TaCoNi₆ (P4/mmm) | DFT (r2SCAN) | electronic DOS at the Fermi energy: 0.74 per eV per atom
Zr₃Al₂ (P4₂/mnm) | DFT (r2SCAN) | electronic DOS at the Fermi energy: 1.03 per eV per atom
Co₂NiRh (I4/mmm) | DFT (r2SCAN) | electronic DOS at the Fermi energy: 0.70 per eV per atom
WFe₂Ir (I-4m2) | DFT (r2SCAN) | electronic DOS at the Fermi energy: 0.72 per eV per atom
Li₂PaPuCl₈ (P-1) | r²SCAN+U | electronic DOS at the Fermi energy: 0.26 per eV per atom
Ti₄Ta₅Nb₄ (C2/m) | DFT (r2SCAN) | electronic DOS at the Fermi energy: 1.42 per eV per atom
Ta₂Nb₁₀RuAu₃ (Pmmm) | DFT (r2SCAN) | electronic DOS at the Fermi energy: 1.14 per eV per atom
Li2Eu5O8 (C2/m) | DFT (r2SCAN) | electronic DOS at the Fermi energy: 0.97 per eV per atom
Y₂PdCu₃ (Fmmm) | DFT (r2SCAN) | electronic DOS at the Fermi energy: 0.65 per eV per atom
Sc2AgGa2 (P4/mbm) | DFT (r2SCAN) | electronic DOS at the Fermi energy: 0.61 per eV per atom
K₂Pd₃As (R-3m) | DFT (r2SCAN) | electronic DOS at the Fermi energy: 0.23 per eV per atom
Ni₂Rh₆Pd (C2/m) | DFT (r2SCAN) | electronic DOS at the Fermi energy: 1.48 per eV per atom
Ti4Ir3Pd (Pmma) | DFT (r2SCAN) | electronic DOS at the Fermi energy: 0.83 per eV per atom
TiRu7O16 (Immm) | DFT (r2SCAN) | electronic DOS at the Fermi energy: 0.31 per eV per atom
Zr₂Ni₂Sn (P4₂/mnm) | DFT (r2SCAN) | electronic DOS at the Fermi energy: 0.54 per eV per atom
Pd6Cu2Ge (C2/m) | DFT (r2SCAN) | electronic DOS at the Fermi energy: 0.39 per eV per atom
Ca₃Tl (Fm-3m) | DFT (r2SCAN) | electronic DOS at the Fermi energy: 0.79 per eV per atom
SrLa₂In₂ (P4/mbm) | DFT (r2SCAN) | electronic DOS at the Fermi energy: 0.68 per eV per atom
Bi2NiCrO6 (P21/c) | r²SCAN+U | electronic DOS at the Fermi energy: 0.21 per eV per atom
CaMg₂Pd (Cmcm) | DFT (r2SCAN) | electronic DOS at the Fermi energy: 0.54 per eV per atom
maslovite (BiPtTe) | r²SCAN+rVV10 | electronic DOS at the Fermi energy: 0.46 per eV per atom
Sr3Ag2Ga9 (Immm) | DFT (r2SCAN) | electronic DOS at the Fermi energy: 0.22 per eV per atom
CaPd₄P₂ (Cmmm) | DFT (r2SCAN) | electronic DOS at the Fermi energy: 0.36 per eV per atom
V₉Mn₂ (C2/m) | DFT (r2SCAN) | electronic DOS at the Fermi energy: 1.04 per eV per atom
Y₂Pt₃InSi₄ (P-4m2) | DFT (r2SCAN) | electronic DOS at the Fermi energy: 0.26 per eV per atom
Co₂NiAl₉ (Immm) | DFT (r2SCAN) | electronic DOS at the Fermi energy: 0.29 per eV per atom
Fr₃Mn₂Cl₈ (C2/m) | r²SCAN+U+rVV10 | electronic DOS at the Fermi energy: 0.46 per eV per atom
Y3SbP2 (P-3m1) | DFT (r2SCAN) | electronic DOS at the Fermi energy: 0.16 per eV per atom
W₅Cr (Cmmm) | DFT (r2SCAN) | electronic DOS at the Fermi energy: 0.45 per eV per atom
La3Pt8Ge3 (C2/m) | DFT (r2SCAN) | electronic DOS at the Fermi energy: 0.40 per eV per atom
CaMn₃Ge₂ (P6₃/mmc) | DFT (r2SCAN) | electronic DOS at the Fermi energy: 0.46 per eV per atom
Sc₃Mg₃In₂ (Amm2) | DFT (r2SCAN) | electronic DOS at the Fermi energy: 0.44 per eV per atom